Simulation summary

Compound  Symmetry  Theory  Result
C11H9N5O8  Cc  r2SCAN+rVV10  hull distance 467 meV atom⁻¹; cohesive energy (E_coh) 4.86 eV atom⁻¹; density 1.83 g/cc
C12H8BrF3N2O3  P-1  r2SCAN+rVV10  hull distance 308 meV atom⁻¹; cohesive energy (E_coh) 5.02 eV atom⁻¹; density 2.03 g/cc
C₁₄H₈Cl₂N₄  P2₁/c  r2SCAN+rVV10  hull distance 416 meV atom⁻¹; cohesive energy (E_coh) 5.19 eV atom⁻¹; density 1.66 g/cc
Cu₄O(SeO₃)₃  P-1  r2SCAN+U  hull distance 0.0 meV atom⁻¹; density 4.43 g/cc
C12H12Cl4N2Pt  P-1  r2SCAN+rVV10  hull distance 188 meV atom⁻¹; cohesive energy (E_coh) 4.76 eV atom⁻¹; density 2.47 g/cc; SOC-corrected formation energy -0.196 eV atom⁻¹
Ag₃InS₃  P2₁/c  DFT-r2SCAN  hull distance 50 meV atom⁻¹; cohesive energy (E_coh) 3.17 eV atom⁻¹; density 5.79 g/cc
Ca₂AcNbO₆  Pc  DFT-r2SCAN  hull distance 0.0 meV atom⁻¹; cohesive energy (E_coh) 6.47 eV atom⁻¹; density 5.88 g/cc; SOC-corrected formation energy -3.354 eV atom⁻¹
InGa3N4  P-43m  DFT-r2SCAN  hull distance 55 meV atom⁻¹; cohesive energy (E_coh) 4.22 eV atom⁻¹; density 6.39 g/cc